First-principles data

BeWO4 (beryllium tungsten oxide) (I41/amd) | HSE | conventional cell volume: 213.4 Å³ | number of formula units Z: 4 | volume per atom: 8.890 Å³
Y2Te3 (yttrium telluride) (C2/c) | r²SCAN+rVV10 | conventional cell volume: 692.6 Å³ | number of formula units Z: 4 | volume per atom: 34.63 Å³
Nb-Ni compound NbNi2 (Fd-3m) | r²SCAN | conventional cell volume: 305.2 Å³ | number of atoms in the cell: 24 | volume per atom: 12.72 Å³
LiGeIrO4 (Imma) | r²SCAN | conventional cell volume: 283.4 Å³ | number of formula units Z: 4 | volume per atom: 10.12 Å³
MgRbAs3O6 (R3) | GGA-PBEsol | conventional cell volume (hexagonal axes): 611.2 Å³ | number of formula units Z: 3
BiCaBS4 (C2/m) | r²SCAN | conventional cell volume (28 atoms): 673.1 Å³
CrIr8 (I4/mmm) | GGA-PBEsol | conventional cell volume (Z = 2): 247.4 Å³ | volume per atom: 13.75 Å³
Zr-Ir-Ni compound ZrIrNi (P21/m) | r²SCAN+rVV10 | conventional cell volume (Z = 2): 94.29 Å³
Cu-Au-Sn compound Cu2Au3Sn (C2/m) | GGA-PBEsol | conventional cell volume: 193.8 Å³ | number of atoms in the cell: 12 | volume per atom: 16.15 Å³
HfTiZr2O8 (hafnium titanium zirconium oxide) (C222) | MACE-MPA-0 (machine-learned potential) | conventional cell volume: 336.4 Å³ | number of formula units Z: 2 | volume per atom: 14.01 Å³
Y4SiGeTe2 (Cmmm) | GGA-PBEsol | conventional cell volume: 417.8 Å³ | number of formula units Z: 2 | volume per atom: 26.11 Å³
Ti2Si2O7 (C2/m) | r²SCAN+U+rVV10 | conventional cell volume (Z = 2): 241.6 Å³
Na2TiCrS4 (sodium titanium chromium sulfide) (P2/m) | HSE | conventional cell volume: 147.6 Å³ | number of formula units Z: 1
Ba3IrO6 (barium iridium oxide) (C2/m) | r²SCAN | conventional cell volume (Z = 2): 336.4 Å³ | volume per atom: 16.82 Å³
Ni-Ag-Au-Zn compound Ni6AgAuZn4 (I4/mmm) | PET-OMat-S (machine-learned potential) | conventional cell volume (24 atoms): 305.7 Å³
La-Co-Sn compound La9Co2Sn3 (P-3m1) | r²SCAN | conventional cell volume (Z = 1): 427.1 Å³